r²SCAN+rVV10 run on TiN(100) with a VB(010) overlayer finished: W_sep = 6.02 J/m², shortest interfacial contact distance = 1.96 Å, contact potential difference V_CPD = 1.17 eV
r²SCAN+rVV10 run on PdSe2Br2 (#12) finished: formation energy per atom = -0.31 eV per atom
r²SCAN+rVV10 run on AuCaSrAs (#216) finished: formation energy per atom = -1.08 eV per atom
DFT-PBEsol run on Si6C5Ge (#21), Va_C⁰ center (site 2 of 3), 72 atoms per supercell, pure elements as reference finished: ΔE_f = 2.25 eV
r²SCAN+rVV10 run on 2H-molybdenum diselenide (#194) finished: a-axis thermal pressure coefficient at 300 K = 1.7 MPa/K, thermal pressure coefficient along the b axis at 300 K = 1.7 MPa/K, c-axis thermal pressure coefficient at 300 K = 0.47 MPa/K
DFT (r2SCAN) run on Hf3VGa2N2 (P3m1) finished: average QTAIM charge of Hf = 1.55 e, average QTAIM charge of V = 1.22 e, average QTAIM charge of Ga = -1.00 e, average QTAIM charge of N = -1.93 e
DFT (r2SCAN) run on AuCuCa4N2 (#38) finished: bulk modulus = 60 GPa
DFT (r2SCAN) run on ZnAu4La2Si3 (#115) finished: PDOS(E_F) of lanthanum 5d orbitals per eV per atom of La = 0.66, PDOS(E_F) of lanthanum 4f orbitals per eV per atom of La = 0.10, PDOS(E_F) of gold 5d orbitals per eV per atom of Au = 0.094, PDOS(E_F) of zinc 3d orbitals per eV per atom of Zn = 0.009, PDOS(E_F) of silicon 3p orbitals per eV per atom of Si = 0.30